Computed values

Calculations on cubic intermetallic Cu2HfGa (Fm-3m) with r²SCAN yield an interband ε_2 at 0.5 eV of 0.49, an interband ε_2 at 0.75 eV of 3.2, an interband ε_2 at 1 eV of 6.1, an interband ε_2 at 1.25 eV of 9.5, an interband ε_2 at 1.5 eV of 13 and an interband ε_2 at 2 eV of 19.
With r²SCAN, we obtain for orthorhombic intermetallic Au4In2Ga (Cmcm) an interband ε_2 at 0.5 eV of 121, an interband ε_2 at 0.75 eV of 74, an interband ε_2 at 1 eV of 55, an interband ε_2 at 1.25 eV of 36, an interband ε_2 at 1.5 eV of 28 and an interband ε_2 at 2 eV of 17.
Calculations on tetragonal intermetallic CaAu2GaAl (P4/nmm) with r²SCAN yield an interband ε_2 at 3 eV of 6.7 and an interband ε_2 at 5 eV of 6.0.
With r²SCAN, we obtain for rhombohedral intermetallic BaPdCuIn (R3m) an interband ε_2 at 0.5 eV of 36, an interband ε_2 at 0.75 eV of 29, an interband ε_2 at 1 eV of 16, an interband ε_2 at 1.25 eV of 10, an interband ε_2 at 1.5 eV of 6.9 and an interband ε_2 at 2 eV of 6.8.
Calculations on monoclinic intermetallic BaPdPtBi2 (P21/m) with r2SCAN+rVV10 yield an interband ε_2 at 0.5 eV of 69, an interband ε_2 at 0.75 eV of 41, an interband ε_2 at 1 eV of 26, an interband ε_2 at 1.25 eV of 17, an interband ε_2 at 1.5 eV of 13 and an interband ε_2 at 2 eV of 12.
With r2SCAN+rVV10, we obtain for cubic calcium arsenide Ca2As (Fm-3m) an interband ε_2 at 0.5 eV of 0.05, an interband ε_2 at 0.75 eV of 0.45, an interband ε_2 at 1 eV of 0.13, an interband ε_2 at 1.25 eV of 0.48, an interband ε_2 at 1.5 eV of 2.6 and an interband ε_2 at 2 eV of 3.5.
Calculations on orthorhombic intermetallic YGaAl2 (Cmcm) with r²SCAN yield an interband ε_2 at 0.5 eV of 44, an interband ε_2 at 0.75 eV of 45, an interband ε_2 at 1 eV of 32, an interband ε_2 at 1.25 eV of 24, an interband ε_2 at 1.5 eV of 20 and an interband ε_2 at 2 eV of 24.
Calculations on hexagonal gallium molybdenum telluride GaMo3Te3 (P63/m) with r2SCAN+rVV10 yield an interband ε_2 at 0.5 eV of 0.03, an interband ε_2 at 0.75 eV of 0.76, an interband ε_2 at 1 eV of 1.7, an interband ε_2 at 1.25 eV of 7.1, an interband ε_2 at 1.5 eV of 9.0 and an interband ε_2 at 2 eV of 22.
Calculations on tetragonal strontium iron tin oxide Sr2FeSnO6 (P4/mmm) with r2SCAN+U yield an interband ε_2 at 3 eV of 5.0 and an interband ε_2 at 5 eV of 1.1.
With r²SCAN, we obtain for Ca2Pt4GeSb3 (P-4m2) an interband ε_2 at 0.5 eV of 51, an interband ε_2 at 0.75 eV of 36, an interband ε_2 at 1 eV of 25, an interband ε_2 at 1.25 eV of 22, an interband ε_2 at 1.5 eV of 18 and an interband ε_2 at 2 eV of 11.
With r²SCAN, we obtain for cubic intermetallic LaAg4Sn (F-43m) an interband ε_2 at 0.5 eV of 29, an interband ε_2 at 0.75 eV of 27, an interband ε_2 at 1 eV of 22, an interband ε_2 at 1.25 eV of 25, an interband ε_2 at 1.5 eV of 45 and an interband ε_2 at 2 eV of 30.
Calculations on SrPdZn (P-6m2) with r²SCAN yield an interband ε_2 at 3 eV of 6.5 and an interband ε_2 at 5 eV of 2.4.
Calculations on triclinic intermetallic Ag5Al4 (P-1) with r²SCAN yield an interband ε_2 at 3 eV of 14 and an interband ε_2 at 5 eV of 2.7.
With r²SCAN, we obtain for rhombohedral intermetallic ScNb6Sn5 (R-3m) an interband ε_2 at 3 eV of 17 and an interband ε_2 at 5 eV of 14.
Calculations on monoclinic PdTe2Se2 (C2/m) with r2SCAN+rVV10 yield an interband ε_2 at 3 eV of 6.7 and an interband ε_2 at 5 eV of 4.6.
With r²SCAN, we obtain for Heusler ScPd2Sn (Fm-3m) an interband ε_2 at 3 eV of 12 and an interband ε_2 at 5 eV of 14.